We ran DFT (PBE) on Fe3Cr2O7F7 (space group Cm) and found that its total magnetic moment is 5.00 μB per formula unit.

We ran DFT (r2SCAN) on Zr2AsS2 (space group R-3m) and found that its net magnetic moment is 0.00 μB per formula unit.

We ran hybrid DFT (HSE06) on GaMgAgTe₃ (space group #8) and found that its total magnetic moment is 0.00 μB per formula unit.

When Pt₄Ni₃CoFe₄ (space group #44) is calculated with DFT (PBEsol) (remark: another spin order may be lower), the net moment is 16.9 μB per formula unit.

We ran DFT (r2SCAN) on Tl₃SI (space group #99) and found that its total magnetic moment is 0.00 μB/formula unit.

We ran r2SCAN+U on Co₄BaRa₃O₁₂ (space group #25) (remark: the magnetic order is undecided) and found that its magnetic moment is 0.00 μB per formula unit.

When Ta₂Ba₃S₈ (space group #10) is calculated with r2SCAN+rVV10, the total spin moment is 0.00 μB/formula unit.

When MoTa₂H₂ (space group #5) is calculated with DFT (PBEsol), the total spin moment per formula unit is 0.00 μB.